DFT results

## LuInI₆ (space group C2, monoclinic)
r2SCAN shifted to the HSE06 gap with spin–orbit coupling results
refractive index at 589 nm (nearly perpendicular to the ab plane): 2.34
refractive index at 589 nm (at 3° from a): 2.49
refractive index at 589 nm (along b): 2.50

## ThCr2Si2-type BaPd₂As₂ (space group I4/mmm, tetragonal)
r2SCAN results
states at the Fermi level: 0.43 per eV per atom